First-principles data

Task: estimate the DFT (r2SCAN) result for V4GeAsN2 (P-6m2).
Answer: imaginary dielectric function ε_2 (interband only) at 0.5 eV 47, imaginary dielectric function ε_2 (interband only) at 0.75 eV 43, imaginary dielectric function ε_2 (interband only) at 1 eV 43, imaginary dielectric function ε_2 (interband only) at 1.25 eV 41, imaginary dielectric function ε_2 (interband only) at 1.5 eV 35 and imaginary dielectric function ε_2 (interband only) at 2 eV 21

Q: What does DFT (r2SCAN) give for Ni2GeSi (Pmn21)?
A: The imaginary dielectric function ε_2 (interband only) at 0.5 eV is 23, the imaginary dielectric function ε_2 (interband only) at 0.75 eV is 20, the imaginary dielectric function ε_2 (interband only) at 1 eV is 14, the imaginary dielectric function ε_2 (interband only) at 1.25 eV is 16, the imaginary dielectric function ε_2 (interband only) at 1.5 eV is 19 and the imaginary dielectric function ε_2 (interband only) at 2 eV is 22.

Task: estimate the r2SCAN+rVV10 result for Ba6GaBr5 (C2/m).
Answer: imaginary dielectric function ε_2 (interband only) at 3 eV 2.5 and imaginary dielectric function ε_2 (interband only) at 5 eV 1.6

Task: estimate the DFT (r2SCAN) result for Nb5Mo4Pt (P4/mmm, No. 123).
Answer: imaginary dielectric function ε_2 (interband only) at 0.5 eV 124, imaginary dielectric function ε_2 (interband only) at 0.75 eV 83, imaginary dielectric function ε_2 (interband only) at 1 eV 56, imaginary dielectric function ε_2 (interband only) at 1.25 eV 52, imaginary dielectric function ε_2 (interband only) at 1.5 eV 47 and imaginary dielectric function ε_2 (interband only) at 2 eV 28

Task: estimate the DFT (r2SCAN) result for Ca5AgSn4 (P4/mmm, No. 123).
Answer: imaginary dielectric function ε_2 (interband only) at 3 eV 8.5 and imaginary dielectric function ε_2 (interband only) at 5 eV 5.8

Q: What does DFT (r2SCAN) give for Hf3PdN (Cmcm, No. 63)?
A: The imaginary dielectric function ε_2 (interband only) at 0.5 eV is 44, the imaginary dielectric function ε_2 (interband only) at 0.75 eV is 36, the imaginary dielectric function ε_2 (interband only) at 1 eV is 28, the imaginary dielectric function ε_2 (interband only) at 1.25 eV is 30, the imaginary dielectric function ε_2 (interband only) at 1.5 eV is 24 and the imaginary dielectric function ε_2 (interband only) at 2 eV is 19.

Q: What does DFT (r2SCAN) give for NbPdAu (I4mm)?
A: The imaginary dielectric function ε_2 (interband only) at 0.5 eV is 99, the imaginary dielectric function ε_2 (interband only) at 0.75 eV is 67, the imaginary dielectric function ε_2 (interband only) at 1 eV is 48, the imaginary dielectric function ε_2 (interband only) at 1.25 eV is 37, the imaginary dielectric function ε_2 (interband only) at 1.5 eV is 27 and the imaginary dielectric function ε_2 (interband only) at 2 eV is 17.

Q: What does DFT (r2SCAN) give for SrAg6P2 (P4/mmm, No. 123)?
A: The imaginary dielectric function ε_2 (interband only) at 3 eV is 8.2 and the imaginary dielectric function ε_2 (interband only) at 5 eV is 5.1.

Task: estimate the DFT (r2SCAN) result for Pt2NbAl (P4/mmm, No. 123).
Answer: imaginary dielectric function ε_2 (interband only) at 0.5 eV 45, imaginary dielectric function ε_2 (interband only) at 0.75 eV 36, imaginary dielectric function ε_2 (interband only) at 1 eV 29, imaginary dielectric function ε_2 (interband only) at 1.25 eV 27, imaginary dielectric function ε_2 (interband only) at 1.5 eV 24 and imaginary dielectric function ε_2 (interband only) at 2 eV 15

Task: estimate the DFT (r2SCAN) result for LuIr3B2 (P6/mmm).
Answer: imaginary dielectric function ε_2 (interband only) at 3 eV 18 and imaginary dielectric function ε_2 (interband only) at 5 eV 9.2

Q: What does DFT (r2SCAN) give for Nb6NiSn2 (P-62m, No. 189)?
A: The imaginary dielectric function ε_2 (interband only) at 3 eV is 20 and the imaginary dielectric function ε_2 (interband only) at 5 eV is 9.7.

Task: estimate the DFT (r2SCAN) result for CuRh2Se4 (C2/m, No. 12).
Answer: imaginary dielectric function ε_2 (interband only) at 3 eV 11 and imaginary dielectric function ε_2 (interband only) at 5 eV 6.8

Q: What does DFT (r2SCAN) give for YIrZn11 (C2/m, No. 12)?
A: The imaginary dielectric function ε_2 (interband only) at 0.5 eV is 116, the imaginary dielectric function ε_2 (interband only) at 0.75 eV is 61, the imaginary dielectric function ε_2 (interband only) at 1 eV is 50, the imaginary dielectric function ε_2 (interband only) at 1.25 eV is 39, the imaginary dielectric function ε_2 (interband only) at 1.5 eV is 30 and the imaginary dielectric function ε_2 (interband only) at 2 eV is 17.

Task: estimate the r2SCAN+rVV10 result for ordered W0.25Mo0.75Te0.5Se0.5S (P3m1, No. 156).
Answer: imaginary dielectric function ε_2 (interband only) at 3 eV 14 and imaginary dielectric function ε_2 (interband only) at 5 eV 13

Task: estimate the r2SCAN+rVV10 result for Ba2Pt3AuBi4 (P-4m2, No. 115).
Answer: imaginary dielectric function ε_2 (interband only) at 3 eV 9.8 and imaginary dielectric function ε_2 (interband only) at 5 eV 8.6

Task: estimate the r2SCAN+rVV10 result for ordered AuIn0.5Ga0.5Se2 (I-4, No. 82).
Answer: imaginary dielectric function ε_2 (interband only) at 0.5 eV 4.4, imaginary dielectric function ε_2 (interband only) at 0.75 eV 4.2, imaginary dielectric function ε_2 (interband only) at 1 eV 4.1, imaginary dielectric function ε_2 (interband only) at 1.25 eV 4.4, imaginary dielectric function ε_2 (interband only) at 1.5 eV 5.1 and imaginary dielectric function ε_2 (interband only) at 2 eV 9.2